First-principles data

| Crystal | System | Theory | Remark | Result |
|---|---|---|---|---|
| Ni(111)/CeO$_2$(111) | - | r2SCAN+rVV10 with HSE06 band edges | - | electron injection barrier 0.81 eV |
| Be substituting for Ga at the Au(001)/GaAs(001) interface | 1.56×10¹⁴ per cm² | HSE | a nearly equal site gives another shift; an idealized interface; the same calculation in r2SCAN failed its lab check on Si and Ge | n-type Schottky barrier height 1.19 eV; barrier height for hole injection from the contact 0.16 eV |
| Co(0001)/B$_2$O$_3$(01−11) | - | r2SCAN+rVV10 with HSE06 band edges | - | electron injection barrier 3.32 eV |
| GdSi$_2$ deposited on Si(100), with segregated Ge | - | r2SCAN with HSE06 band edges | this method failed its lab check; 4f levels left out | electron injection barrier 0.44 eV; hole injection barrier 0.67 eV |